DFT results

| Formula | Space group | Theory | Result |
|---|---|---|---|
| GaPdIrMg | Pmmm | DFT-r2SCAN | mean Bader basin volume (Mg) 4.8 Å³; mean Bader basin volume (Ir) 22.2 Å³; mean Bader basin volume (Pd) 18.9 Å³; mean Bader basin volume (Ga) 11.7 Å³ |
| In5RhNd | P4/mmm | DFT-r2SCAN | mean Bader basin volume (Nd) 21.1 Å³; mean Bader basin volume (Rh) 21.6 Å³; mean Bader basin volume (In) 24.3 Å³ |
| Ni3CaBaGe2 | Pmma | DFT-r2SCAN | mean Bader basin volume (Ba) 27.7 Å³; mean Bader basin volume (Ca) 15.8 Å³; mean Bader basin volume (Ni) 15.8 Å³; mean Bader basin volume (Ge) 24.6 Å³ |
| PtS2 | Pbca | r2SCAN+rVV10 | mean Bader basin volume (Pt) 20.9 Å³; mean Bader basin volume (S) 19.5 Å³ |
| Y6GaBi2 | P-62m | r2SCAN+rVV10 | mean Bader basin volume (Y) 21.4 Å³; mean Bader basin volume (Ga) 38.2 Å³; mean Bader basin volume (Bi) 45.2 Å³ |
| Sr2Pt2Ga | Immm | DFT-r2SCAN | mean Bader basin volume (Sr) 19.4 Å³; mean Bader basin volume (Pt) 29.3 Å³; mean Bader basin volume (Ga) 21.2 Å³ |
| Sr2Mg5Zn12 | R-3m | DFT-r2SCAN | mean Bader basin volume (Sr) 19.6 Å³; mean Bader basin volume (Mg) 7.3 Å³; mean Bader basin volume (Zn) 23.3 Å³ |
| Ti4V2Al3N3 | C2/c | DFT-r2SCAN | mean Bader basin volume (Ti) 9.9 Å³; mean Bader basin volume (V) 11.2 Å³; mean Bader basin volume (Al) 18.8 Å³; mean Bader basin volume (N) 10.5 Å³ |
| MgSrCl4 | I41/a | r2SCAN+rVV10 | mean Bader basin volume (Sr) 18.3 Å³; mean Bader basin volume (Mg) 6.0 Å³; mean Bader basin volume (Cl) 32.3 Å³ |
| InMg2Ca8 | Imm2 | DFT-r2SCAN | mean Bader basin volume (Ca) 21.2 Å³; mean Bader basin volume (Mg) 77.9 Å³; mean Bader basin volume (In) 71.8 Å³ |
| C10H10F2N6O6 | P21/c | r2SCAN+rVV10 | mean Bader basin volume (C) 6.2 Å³; mean Bader basin volume (H) 2.6 Å³; mean Bader basin volume (O) 16.9 Å³; mean Bader basin volume (N) 14.0 Å³; mean Bader basin volume (F) 14.2 Å³ |
| PtIr2RuLa8 | P2/m | DFT-r2SCAN | mean Bader basin volume (La) 31.0 Å³; mean Bader basin volume (Ru) 36.8 Å³; mean Bader basin volume (Ir) 39.4 Å³; mean Bader basin volume (Pt) 40.7 Å³ |
| K2AgLaBr6 | P21/c | r2SCAN+rVV10 | mean Bader basin volume (K) 21.8 Å³; mean Bader basin volume (Ag) 20.2 Å³; mean Bader basin volume (La) 21.5 Å³; mean Bader basin volume (Br) 40.3 Å³ |
| Bi2AuAgSr2 | P-6m2 | r2SCAN+rVV10 | mean Bader basin volume (Sr) 20.5 Å³; mean Bader basin volume (Ag) 27.0 Å³; mean Bader basin volume (Au) 31.2 Å³; mean Bader basin volume (Bi) 38.6 Å³ |
| scandium monobismuthide (ScBi) | P63/mmc | r2SCAN+rVV10 | mean Bader basin volume (Sc) 12.8 Å³; mean Bader basin volume (Bi) 41.8 Å³ |
| Au6AlGe | I4/mmm | DFT-r2SCAN | mean Bader basin volume (Au) 19.6 Å³; mean Bader basin volume (Al) 7.8 Å³; mean Bader basin volume (Ge) 14.9 Å³ |
| Ca3Rh2Ga3 | Pnma | DFT-r2SCAN | mean Bader basin volume (Ca) 15.0 Å³; mean Bader basin volume (Rh) 27.6 Å³; mean Bader basin volume (Ga) 24.6 Å³ |
| Au2AgCs6Br3 | C2/m | r2SCAN+rVV10 | mean Bader basin volume (Cs) 41.4 Å³; mean Bader basin volume (Ag) 54.3 Å³; mean Bader basin volume (Au) 52.3 Å³; mean Bader basin volume (Br) 48.6 Å³ |
| GaCo4Mn3 | I4/mmm | DFT-r2SCAN | mean Bader basin volume (Mn) 10.4 Å³; mean Bader basin volume (Co) 12.1 Å³; mean Bader basin volume (Ga) 11.8 Å³ |
| Sc2NiIn2Sn4 | Cmmm | DFT-r2SCAN | mean Bader basin volume (Sc) 13.1 Å³; mean Bader basin volume (Ni) 15.2 Å³; mean Bader basin volume (In) 22.6 Å³; mean Bader basin volume (Sn) 28.3 Å³ |
| Zr2Ni21B6 | Fm-3m | DFT-r2SCAN | mean Bader basin volume (Zr) 12.1 Å³; mean Bader basin volume (Ni) 10.6 Å³; mean Bader basin volume (B) 7.2 Å³ |
| In3HfSc12 | P4/mmm | DFT-r2SCAN | mean Bader basin volume (Sc) 17.0 Å³; mean Bader basin volume (Hf) 45.4 Å³; mean Bader basin volume (In) 40.5 Å³ |
| Sn4PdRh3 | Pm | DFT-r2SCAN | mean Bader basin volume (Rh) 19.2 Å³; mean Bader basin volume (Pd) 19.2 Å³; mean Bader basin volume (Sn) 18.5 Å³ |
| TlBa2BiO6 | C2/m | DFT-r2SCAN | mean Bader basin volume (Tl) 14.8 Å³; mean Bader basin volume (Ba) 23.3 Å³; mean Bader basin volume (Bi) 12.3 Å³; mean Bader basin volume (O) 14.2 Å³ |
| ordered SnTe0.2S0.8 | C2/m | r2SCAN+rVV10 | mean Bader basin volume (Sn) 22.9 Å³; mean Bader basin volume (Te) 35.5 Å³; mean Bader basin volume (S) 26.5 Å³ |
| Sn3RuBa | I4mm | DFT-r2SCAN | mean Bader basin volume (Ba) 26.9 Å³; mean Bader basin volume (Ru) 24.0 Å³; mean Bader basin volume (Sn) 27.9 Å³ |
| RuCrV | Amm2 | DFT-r2SCAN | mean Bader basin volume (V) 10.0 Å³; mean Bader basin volume (Cr) 11.7 Å³; mean Bader basin volume (Ru) 17.9 Å³ |
| Y3Ni2PdAl3 | P-62m | DFT-r2SCAN | mean Bader basin volume (Y) 15.6 Å³; mean Bader basin volume (Ni) 23.3 Å³; mean Bader basin volume (Pd) 30.1 Å³; mean Bader basin volume (Al) 15.0 Å³ |
| CsCl-type LuPd | Pm-3m | DFT-r2SCAN | mean Bader basin volume (Lu) 14.7 Å³; mean Bader basin volume (Pd) 25.1 Å³ |
| SnTl2LiBr5 | Cmc21 | r2SCAN+rVV10 | mean Bader basin volume (Li) 3.8 Å³; mean Bader basin volume (Tl) 30.7 Å³; mean Bader basin volume (Sn) 25.0 Å³; mean Bader basin volume (Br) 37.4 Å³ |
| Sn2Ti4N | I4/mmm | DFT-r2SCAN | mean Bader basin volume (Ti) 11.6 Å³; mean Bader basin volume (Sn) 30.8 Å³; mean Bader basin volume (N) 11.2 Å³ |
| HfIr2 | I41/amd | DFT-r2SCAN | mean Bader basin volume (Hf) 11.6 Å³; mean Bader basin volume (Ir) 18.1 Å³ |